First-principles data

r2SCAN + SOC predicts that holes in rhombohedral B6O18RhSr6Y (R-3, no. 148) (remark: The holes are so heavy that they may hop rather than move in bands, which the calculation assumes) has a (S²σ/τ)_max at T = 300 K of 1.8 ×10¹⁰ W/(m K² s), a (S²σ/τ)_max at T = 600 K of 1.3 ×10¹⁰ W/(m K² s) and a (S²σ/τ)_max at T = 900 K of 1.1 ×10¹⁰ W/(m K² s). HSE06 + SOC predicts that holes in cubic trihafnium tetranitride has a (S²σ/τ)_max at T = 300 K of 6.4 ×10¹⁰ W/(m K² s), a (S²σ/τ)_max at T = 600 K of 19 ×10¹⁰ W/(m K² s) and a (S²σ/τ)_max at T = 900 K of 40 ×10¹⁰ W/(m K² s). r2SCAN + SOC gives holes in 2H-LiNbS2 (remark: The undoped crystal's own electrons and holes change the coefficient by 10 μV/K or more up to 10¹⁸ per cm³ at 900 K, and the second set's often at heavier doping and lower temperature too. Those values hang on the gap, and on giving electrons and holes the same relaxation time. r2SCAN usually makes a gap too narrow. HSE06 gives these bands a gap of 1.14 eV) a maximum PF/τ at 300 K with a Seebeck coefficient of at least 100 μV/K in magnitude of 2.9 ×10¹⁰ W/(m K² s) and a maximum PF/τ at 600 K with a Seebeck coefficient of at least 100 μV/K in magnitude of 9.2 ×10¹⁰ W/(m K² s). r2SCAN + SOC predicts that electrons in pyroxene-type BiGaO3 has a (S²σ/τ)_max at T = 600 K of 6.8 ×10¹⁰ W/(m K² s) and a (S²σ/τ)_max at T = 900 K of 12 ×10¹⁰ W/(m K² s). r2SCAN + SOC gives holes in tetragonal gallium monoarsenide (GaAs) (P42/mnm, no. 136) (remark: The undoped crystal's own electrons and holes change the coefficient by 10 μV/K or more up to 10¹⁸ per cm³ at 900 K, and the second set's often at heavier doping and lower temperature too. Those values hang on the gap, and on giving electrons and holes the same relaxation time. r2SCAN usually makes a gap too narrow. HSE06 gives these bands a gap of 1.24 eV) a (S²σ/τ)_max at T = 300 K of 5.0 ×10¹⁰ W/(m K² s), a (S²σ/τ)_max at T = 600 K of 19 ×10¹⁰ W/(m K² s) and a (S²σ/τ)_max at T = 900 K of 41 ×10¹⁰ W/(m K² s). r2SCAN + SOC gives electrons in trigonal As2O6Tl (P-31m, no. 162) a (S²σ/τ)_max at T = 300 K of 2.1 ×10¹⁰ W/(m K² s), a (S²σ/τ)_max at T = 600 K of 5.6 ×10¹⁰ W/(m K² s) and a (S²σ/τ)_max at T = 900 K of 9.4 ×10¹⁰ W/(m K² s). r2SCAN + SOC predicts that electrons in chalcopyrite BCuSe2 (I-42d, no. 122) has a (S²σ/τ)_max at T = 300 K of 11 ×10¹⁰ W/(m K² s), a (S²σ/τ)_max at T = 600 K of 37 ×10¹⁰ W/(m K² s) and a (S²σ/τ)_max at T = 900 K of 72 ×10¹⁰ W/(m K² s). HSE06 + SOC predicts that electrons in monoclinic As4HfNi3PdZr2 (Pm, no. 6) has a (S²σ/τ)_max at T = 300 K of 0.98 ×10¹⁰ W/(m K² s), a (S²σ/τ)_max at T = 600 K of 3.3 ×10¹⁰ W/(m K² s) and a (S²σ/τ)_max at T = 900 K of 3.9 ×10¹⁰ W/(m K² s). r2SCAN + SOC gives electrons in tetragonal CuIn2PS2 (I-4m2, no. 119) (remark: The undoped crystal's own electrons and holes change the coefficient by 10 μV/K or more up to 10¹⁸ per cm³ at 600 K and up to 10¹⁹ at 900 K, and the second set's often at heavier doping and lower temperature too. Those values hang on the gap, and on giving electrons and holes the same relaxation time. r2SCAN usually makes a gap too narrow. HSE06 gives these bands a gap of 0.97 eV) a (S²σ/τ)_max at T = 300 K of 0.96 ×10¹⁰ W/(m K² s), a (S²σ/τ)_max at T = 600 K of 2.9 ×10¹⁰ W/(m K² s) and a (S²σ/τ)_max at T = 900 K of 5.9 ×10¹⁰ W/(m K² s). HSE06 + SOC gives holes in SnIrS (P21/c) a maximum PF/τ at 300 K with a Seebeck coefficient of at least 100 μV/K in magnitude of 3.8 ×10¹⁰ W/(m K² s), a maximum PF/τ at 600 K with a Seebeck coefficient of at least 100 μV/K in magnitude of 11 ×10¹⁰ W/(m K² s) and a maximum PF/τ at 900 K with a Seebeck coefficient of at least 100 μV/K in magnitude of 24 ×10¹⁰ W/(m K² s). r2SCAN + SOC predicts that electrons in orthorhombic CuGaO4Pt (Imma, no. 74) (remark: The undoped crystal's own electrons and holes change the coefficient by 10 μV/K or more up to 10¹⁹ per cm³ at 600 K and up to 10²⁰ at 900 K, and the second set's often at heavier doping and lower temperature too. Those values hang on the gap, and on giving electrons and holes the same relaxation time. r2SCAN usually makes a gap too narrow. HSE06 gives these bands a gap of 1.43 eV) has a maximum PF/τ at 300 K with a Seebeck coefficient of at least 100 μV/K in magnitude of 3.5 ×10¹⁰ W/(m K² s). HSE06 + SOC predicts that holes in tetragonal HgLiO4P (P-421m, no. 113) has a (S²σ/τ)_max at T = 300 K of 28 ×10¹⁰ W/(m K² s), a (S²σ/τ)_max at T = 600 K of 56 ×10¹⁰ W/(m K² s) and a (S²σ/τ)_max at T = 900 K of 74 ×10¹⁰ W/(m K² s). HSE06 + SOC gives electrons in monoclinic CaMgSe4Sr2 (P2/m, no. 10) a maximum PF/τ at 300 K with a Seebeck coefficient of at least 100 μV/K in magnitude of 8.8 ×10¹⁰ W/(m K² s). HSE06 + SOC predicts that electrons in orthorhombic HfS5Sr2Zn (Cmc21, no. 36) has a (S²σ/τ)_max at T = 300 K of 6.9 ×10¹⁰ W/(m K² s), a (S²σ/τ)_max at T = 600 K of 15 ×10¹⁰ W/(m K² s) and a (S²σ/τ)_max at T = 900 K of 23 ×10¹⁰ W/(m K² s). r2SCAN + SOC predicts that electrons in tetragonal Al2HgS4 (I-4, no. 82) has a (S²σ/τ)_max at T = 300 K of 2.7 ×10¹⁰ W/(m K² s), a (S²σ/τ)_max at T = 600 K of 11 ×10¹⁰ W/(m K² s) and a (S²σ/τ)_max at T = 900 K of 23 ×10¹⁰ W/(m K² s). HSE06 + SOC predicts that holes in triclinic BOS (P1, no. 1) has a (S²σ/τ)_max at T = 300 K of 4.4 ×10¹⁰ W/(m K² s), a (S²σ/τ)_max at T = 600 K of 13 ×10¹⁰ W/(m K² s) and a (S²σ/τ)_max at T = 900 K of 23 ×10¹⁰ W/(m K² s). r2SCAN + SOC gives holes in monoclinic Cu2GeHgSSe3 (Cm, no. 8) (remark: The undoped crystal's own electrons and holes change the coefficient by 10 μV/K or more up to 10¹⁹ per cm³ at 300 K, up to 10²⁰ at 600 K and up to 10²⁰ at 900 K, and the second set's often at heavier doping and lower temperature too. Those values, of which some even have their sign reversed, hang on the gap, and on giving electrons and holes the same relaxation time. r2SCAN usually makes a gap too narrow. HSE06 gives these bands a gap of 0.58 eV) a (S²σ/τ)_max at T = 300 K of 13 ×10¹⁰ W/(m K² s), a (S²σ/τ)_max at T = 600 K of 40 ×10¹⁰ W/(m K² s) and a (S²σ/τ)_max at T = 900 K of 66 ×10¹⁰ W/(m K² s). HSE06 + SOC predicts that electrons in hexagonal cadmium monoxide (CdO) (P63mc, no. 186) has a (S²σ/τ)_max at T = 300 K of 1.6 ×10¹⁰ W/(m K² s), a (S²σ/τ)_max at T = 600 K of 4.3 ×10¹⁰ W/(m K² s) and a (S²σ/τ)_max at T = 900 K of 7.9 ×10¹⁰ W/(m K² s). r2SCAN + SOC predicts that electrons in tetragonal AlFO4Sr3 (I4/mcm, no. 140) has a maximum PF/τ at 300 K with a Seebeck coefficient of at least 100 μV/K in magnitude of 2.7 ×10¹⁰ W/(m K² s), a maximum PF/τ at 600 K with a Seebeck coefficient of at least 100 μV/K in magnitude of 7.2 ×10¹⁰ W/(m K² s) and a maximum PF/τ at 900 K with a Seebeck coefficient of at least 100 μV/K in magnitude of 14 ×10¹⁰ W/(m K² s). r2SCAN + SOC gives electrons in orthorhombic GeSSb (Pnna, no. 52) a (S²σ/τ)_max at T = 300 K of 14 ×10¹⁰ W/(m K² s), a (S²σ/τ)_max at T = 600 K of 34 ×10¹⁰ W/(m K² s) and a (S²σ/τ)_max at T = 900 K of 46 ×10¹⁰ W/(m K² s). r2SCAN + SOC gives electrons in KMgCl3 (P4/mbm) a (S²σ/τ)_max at T = 300 K of 2.7 ×10¹⁰ W/(m K² s), a (S²σ/τ)_max at T = 600 K of 7.4 ×10¹⁰ W/(m K² s) and a (S²σ/τ)_max at T = 900 K of 13 ×10¹⁰ W/(m K² s). r2SCAN + SOC predicts that holes in monoclinic Cd2HgTe3 (Cc, no. 9) (remark: The undoped crystal's own electrons and holes change the coefficient by 10 μV/K or more up to 10¹⁸ per cm³ at 600 K and up to 10¹⁹ at 900 K, and the second set's often at heavier doping and lower temperature too. Those values, of which some even have their sign reversed, hang on the gap, and on giving electrons and holes the same relaxation time. r2SCAN usually makes a gap too narrow. HSE06 gives these bands a gap of 0.72 eV) has a (S²σ/τ)_max at T = 300 K of 5.2 ×10¹⁰ W/(m K² s), a (S²σ/τ)_max at T = 600 K of 15 ×10¹⁰ W/(m K² s) and a (S²σ/τ)_max at T = 900 K of 27 ×10¹⁰ W/(m K² s). r2SCAN + SOC predicts that electrons in La2ScSbO7 (Imma) has a (S²σ/τ)_max at T = 300 K of 3.1 ×10¹⁰ W/(m K² s), a (S²σ/τ)_max at T = 600 K of 8.1 ×10¹⁰ W/(m K² s) and a (S²σ/τ)_max at T = 900 K of 13 ×10¹⁰ W/(m K² s). r2SCAN + SOC predicts that electrons in orthorhombic MgSb2Sr2 (Cmc21, no. 36) has a maximum PF/τ at 300 K with a Seebeck coefficient of at least 100 μV/K in magnitude of 3.6 ×10¹⁰ W/(m K² s), a maximum PF/τ at 600 K with a Seebeck coefficient of at least 100 μV/K in magnitude of 9.7 ×10¹⁰ W/(m K² s) and a maximum PF/τ at 900 K with a Seebeck coefficient of at least 100 μV/K in magnitude of 20 ×10¹⁰ W/(m K² s).